First-principles data

Formula; Symmetry; Case; Functional; Remark; Result
CoWV6; Pm-3, #200; -; r2SCAN meta-GGA; -; "CIELAB lightness L* 84; colour parameter a* 0.00; CIELAB yellow-blue coordinate b* 1; CIE 1976 a,b chroma 1"
Ac3GeSe2; Immm, #71; -; Eliashberg theory (on r²SCAN's linear response, with PBEsol's spin-orbit correction); -; "Sommerfeld constant from r2SCAN with any spin-orbit coupling correction included 5.44 mJ/(mol K²); r2SCAN superconducting critical temperature from the anisotropic Eliashberg equations with any spin–orbit coupling (SOC) correction applied 0.0 K; electron-phonon coupling parameter λ_el-ph 0.25; T_c from the isotropic Eliashberg equations using r2SCAN with any SOC correction applied 0.0 K; λ × mean-squared phonon energy from r2SCAN (SOC correction included, if any) 46 meV²; r2SCAN logarithmically averaged phonon energy ħω_log, with the spin-orbit coupling correction if any 12.2 meV"
Sn4Ga5Ti15; Cmcm, #63; -; r2SCAN meta-GGA; -; theoretical VBM–CBM gap 0.00 eV
dilead silicate; P-1, #2; electron carriers; r²SCAN + SOC; -; "600 K Seebeck coefficient when doped to 1e+18 carriers per cubic centimeter -657 μV K⁻¹; 600 K Seebeck coefficient when doped to 1e+19 carriers per cubic centimeter -460 μV K⁻¹; 600 K Seebeck coefficient when doped to 1e+20 carriers per cubic centimeter -270 μV K⁻¹; 600 K Seebeck coefficient when doped to 1e+21 carriers per cubic centimeter -102 μV K⁻¹"
MoYB4; Pbam, #55; Al substitutional on B (Al_B), Wyckoff position 4h (0.21, 0.81, 0.5), at the chemical potential limit most favourable to the defect; r²SCAN with HSE06 band edges; -; formation energy (E_F = E_g/2) 2.28 eV
NH4CoPO4·H2O; Pmn21; (100) surface, ending in O over 2 H, from the bulk band edges; HSE06 hybrid DFT; -; surface ionization potential 6.70 eV
CaBaO2; Pnma, #62; Ce substitutional on Ca (Ce_Ca); r²SCAN with HSE06 band edges; further charges may be stable; E_ZPL (hole capture, initial charge +1) 2.43 eV
Sr3P2S8; R-3c; -; r²SCAN+rVV10; -; "EFG tensor eigenvalue V_zz for Sr -4.65 ×10²¹ V/m²; asymmetry parameter η of the Sr EFG tensor 0.42; magnitude of the Sr quadrupole coupling constant 34.3 MHz; highest nuclear quadrupole resonance frequency of strontium 5.64 MHz; EFG tensor eigenvalue V_zz for P 0.88 ×10²¹ V/m²; asymmetry parameter η of the P EFG tensor 0.00"